At the DFT-r2SCAN level, Na2EuO3 (C2/c) shows a saturation magnetic polarisation Js of 0.70 T.
According to r²SCAN+rVV10, PdZr2Se6 (C2/m) has a ⟨V_Bader⟩(Pd) of 19.4 Å3, a ⟨V_Bader⟩(Zr) of 13.2 Å3 and a ⟨V_Bader⟩(Se) of 28.0 Å3.
According to DFT-r2SCAN, Mg3Cu4Ge2 (P-62m) has a hyperbolic bandwidth of 0.00 eV and a ⟨ε2^inter⟩ (800–2500 nm) of 35.
At the r²SCAN+U level, Mg2ZnMnO4 (I-42m) shows a Zn NQCC (absolute value) of 3.56 MHz, a highest pure quadrupole resonance frequency of zinc of 1.07 MHz, an electric field gradient Vzz at Mn of 0.009 ×10²¹ V/m², a quadrupole asymmetry parameter for manganese of 0.34, a Mn NQCC (absolute value) of 0.075 MHz and a highest pure quadrupole resonance frequency of manganese of 0.022 MHz.